First-principles data

According to r²SCAN+rVV10, TeSe$_5$ in C2, monoclinic has an average phonon frequency of the Te atoms of 97 cm⁻¹ and an average phonon frequency of the Se atoms of 128 cm⁻¹.

At the r²SCAN+rVV10 level, BiInS$_2$ in C2/c, monoclinic shows a L* value of 62, an a* (CIELAB colour) of 7, a b* of 1 and a chroma C* of 7.

According to r²SCAN+rVV10, Mn$_2$Al in I4/mmm, tetragonal (no spin) has a formation energy per atom of -0.01 eV atom⁻¹.

At the r²SCAN+rVV10 level, CsWOF$_6$ in Cm, monoclinic shows a calculated VBM–CBM gap of 2.62 eV.